Computed values

ordered Ga0.75Al0.25N [Cm, monoclinic], N monovacancy (V_N), on the 2a site, fractional coordinates 0.44, 0, 0.77; DD-RSH-CAM; ε(0/-) − E_v 3.99 eV; E_c − ε(0/-) 0.27 eV
Cu2MoS4 [P-42m], Cl on S's site; DD-RSH-CAM; ε(+/0) − E_v 1.08 eV; E_c − ε(+/0) 1.19 eV
TiGeO4 [Cmmm, orthorhombic], Ti antisite on the Ge site (Ti_Ge); HSE06; ε(+/0) − E_v 0.07 eV; E_c − ε(+/0) 2.82 eV
β-tellurium trioxide, As atom occupying a Te lattice site (As_Te); r²SCAN with HSE06 band edges; ε(0/-) − E_v 1.18 eV; E_c − ε(0/-) 1.75 eV
Zn3LaAs3 [Pnma, orthorhombic], O atom occupying an As lattice site (O_As), Wyckoff 4c, x = 0.41, y = 0.25, z = 0.38; HSE06; ε(+/0) − E_v 0.44 eV; E_c − ε(+/0) 0.00 eV
K4GeSe4 [P-43n, cubic], H interstitial (H_i); HSE06; ε(+/0) − E_v 2.27 eV; E_c − ε(+/0) 0.97 eV; ε(0/-) − E_v 2.39 eV; E_c − ε(0/-) 0.85 eV
zircon-type ZrSiO4, complex formed by the H interstitial and an O monovacancy (H_i–V_O); r2SCAN (remark: the atom fills the vacancy); ε(3+/+) − E_v 1.35 eV; ε(+/-) − E_v 4.56 eV
BeZnSi2N4 [I-4, tetragonal], Al atom occupying a Zn lattice site (Al_Zn); HSE06; ε(+/0) − E_v 4.71 eV; E_c − ε(+/0) 0.07 eV
GaIr2Nb2Sb [I-42d, tetragonal], Ga monovacancy (V_Ga); DD-RSH-CAM; ε(2+/+) − E_v 0.20 eV; E_c − ε(2+/+) 0.49 eV
HfAs8O18 [C2/c, monoclinic], O monovacancy (V_O), at (0.05, 0.46, 0.15), Wyckoff 8f; DD-RSH-CAM (remark: From another starting structure this defect rearranged the whole cell, so a lower form exists, its energies are upper limits, and its levels may be wrong); ε(2+/0) − E_v 2.34 eV; E_c − ε(2+/0) 4.48 eV
CaAl2Si2-type BaCd2As2 [P-3m1], interstitial As; r²SCAN+rVV10 with HSE06 band edges (remark: further charges may be stable); ε(3+/2+) − E_v 0.04 eV; E_c − ε(3+/2+) 0.94 eV; ε(2+/+) − E_v 0.06 eV; E_c − ε(2+/+) 0.92 eV; ε(+/0) − E_v 0.55 eV; E_c − ε(+/0) 0.44 eV
SnSr2S4 [Ama2, orthorhombic], Sr antisite on the Sn site (Sr_Sn); r²SCAN+rVV10 with HSE06 band edges; ε(3+/2+) − E_v 0.47 eV; E_c − ε(3+/2+) 3.14 eV; ε(2+/0) − E_v 1.18 eV; E_c − ε(2+/0) 2.43 eV; ε(0/2-) − E_v 1.56 eV; E_c − ε(0/2-) 2.04 eV
wolframite-type indium niobate, vanadium atom occupying a Nb lattice site; HSE06; ε(4+/2+) − E_v 0.62 eV; E_c − ε(4+/2+) 4.26 eV; ε(2+/0) − E_v 1.08 eV; E_c − ε(2+/0) 3.80 eV; ε(0/-) − E_v 2.88 eV; E_c − ε(0/-) 2.00 eV
Ag4K2S3 [C2/m, monoclinic], K monovacancy (V_K), crystallographic site 4i, (x, y, z) = (0.17, 0, 0.34); r²SCAN with HSE06 band edges; ε(0/-) − E_v 0.03 eV; E_c − ε(0/-) 0.85 eV
HgZn3Se4 [Pmn21], F on Se's site, site 4b at 0.24 0.66 0.36; HSE06; ε(+/-) − E_v 1.38 eV; E_c − ε(+/-) 0.32 eV
Cu2SiS3 [Cmc2_1, orthorhombic], native Si interstitial (Si_i); r²SCAN with HSE06 band edges; ε(2+/0) − E_v 0.49 eV; E_c − ε(2+/0) 1.90 eV; ε(0/-) − E_v 1.33 eV; E_c − ε(0/-) 1.06 eV; ε(-/2-) − E_v 1.76 eV; E_c − ε(-/2-) 0.63 eV